| formula | space group | system | functional | remark | result |
|---|---|---|---|---|---|
| CaIn2F8 | C2/m | Nd on Ca's site | r2SCAN with HSE06 band edges | - | ZPL position for hole capture by a center of charge 0 5.77 eV; relaxation energy for hole capture in charge state 0 2.17 eV; mean energy of the phonons coupled to hole capture by a centre of charge 0 44 meV; lower bound on the Huang–Rhys factor S for hole capture in charge state 0 49.4; classical barrier height Eb for nonradiative h⁺ capture at q = 0 1.49 eV; emission peak energy for radiative hole capture in charge state 0 3.60 eV |
| Fm-3m LaBi(100) on R-3c AlF3(10-14) | - | - | r2SCAN+rVV10 | - | shortest interatomic distance across the interface 2.39 Å; interface dipole barrier -1.80 eV |
| CrAcO₄Br | C2/m | - | r²SCAN | - | convex hull distance ΔE_hull 0.0 meV/atom; cohesive energy Ec 5.33 eV/atom; calculated density 5.03 g/cm^3; formation enthalpy with spin-orbit coupling -2.509 eV/atom |
| hexagonal Nb₄AlC₃(0001) contact to hexagonal Ba₄Ta₂O₉(0001) | - | - | r2SCAN+rVV10 with HSE06 band edges | this method failed a lab check: a barrier's change between two metals on one substrate | φBn 4.65 eV; φBp 0.95 eV |
| K₂Mn(SO₄)₂·2H₂O | P-1 | (103) facet, top layer O₄H, then OH | r2SCAN+U | - | filled surface-state level above Ev 0.29 eV; surface LUMO depth below the bulk conduction band minimum 0.24 eV; mean in-plane tensile surface stress 0.5 N/m |
| PbGe₈Si₃ | P3m1 | - | r²SCAN | - | mean atomic volume 23.4 Å³/atom |
| hexagonal ZnO(11-20)/rhombohedral NaNO₃(10-11) | - | - | r2SCAN+rVV10 | - | W_sep 0.522 J/m²; shortest interatomic distance across the interface 2.07 Å; interface dipole barrier 1.50 eV |
| Ti2V3W2 | R-3m | - | r²SCAN | - | net magnetic moment μ 0.00 μB/atom |
| TiN/BeTe(110) stack | - | - | r2SCAN with HSE06 band edges | this method failed a lab check: a barrier's change between two contacts on one III–V crystal; this method failed a lab check: a barrier's change between two nitrides or other such compounds on Si or Ge | φBn 2.06 eV; φBp 0.35 eV |
| IrMnCrSi | F-43m | Sn_Si, 1 in 8 | GGA-PBEsol | doubtful | DOS near EF (about ±0.4 eV) 0.397 states/eV per atom; degree of spin polarisation around EF 74.32 %; total spin magnetic moment of the cell 16.02 μ_B; max. atomic spin moment ms 2.917 μ_B |
| SbO₅P | C2/c | (110) facet | r2SCAN+rVV10 | - | valence band maximum below the vacuum level 9.34 eV |
| GeAsSe | C2/m | at 300 K | r2SCAN+rVV10 | - | median mean free path (MFP) of heat-conducting phonons 32 nm; median speed of heat-carrying phonons 2.0 km/s; thermal-conductivity-weighted median phonon lifetime 15 ps |
| Au₂Nb | P6/mmm | (11-20) facet, 6.9 Å film | GGA-PBEsol | - | electron work function 5.17 eV |
| In₂Zn₃S₆ | P3m1 | - | HSE06+D3 | - | heat of formation -0.78 eV/atom |
| V₂Ba₃O₈ | R-3m | N_O, site 6c at 0 0 0.33 | r2SCAN with HSE06 band edges | further charges may be stable | no-phonon line energy for electron trapping by the defect in charge state 0 3.04 eV; structural relaxation energy after a defect of charge 0 captures an electron 1.21 eV; avg. phonon energy (e⁻ capture at q = 0) 66 meV; classical NMP barrier (e⁻ capture, initial charge state 0) 0.69 eV; free-to-bound emission peak (radiative electron capture, initial q = 0) 1.83 eV; 300 K emission peak width (FWHM) for capture of a CBM electron by the 0 charge state 0.72 eV |
| VCoNiSi3 | R3m | - | r²SCAN | - | E_onset (α = 10 μm⁻¹) 1.235 eV; power reflection coefficient at 589 nm 49.93 %; real part of the complex refractive index at 589 nm 4.693; k (589 nm) 2.255; real part of the complex refractive index at 193 nm 1.796; k (193 nm) 2.593 |
| GaIn₃P₄ | I-42m | - | r²SCAN | - | arithmetic mean of the Voigt and Reuss shear moduli 39.34 GPa; E_Hill 99.91 GPa; second-order elastic constant C11 107.5 GPa; second-order elastic constant C12 54.63 GPa; second-order elastic constant C13 55.07 GPa |
| Cr₂N | P-31m | - | GGA-PBEsol | - | Cr spin magnetic moment ms 0.00 μ_B |
| SnScY | P4/nmm | - | r²SCAN | - | N(EF) 0.66 per eV per atom |
| AgCu₃ | Imma | - | r²SCAN | - | CIELAB lightness 86; redness (a*) 2; b* coordinate in CIELAB colour space 9; CIELAB chroma C* 9 |
| CuRu₅Si₄ | P4/mmm | - | r²SCAN | - | average imaginary part of the interband relative permittivity (800–2500 nm) 18 |
| Nb2Ir2InSb | I-42d | (110) surface, ending in Nb2Ir2InSb over Nb2Ir2InSb, from the bulk band edges | r²SCAN | - | valence band maximum below the vacuum level 4.44 eV |
| Co2Si on Si(111), with segregated Se | - | - | r²SCAN | - | interfacial energy γ 0.28 J/m² |
| Heusler FeCo₂Ge | - | - | LDA | - | Debye temperature from elastic constants 317.0 K |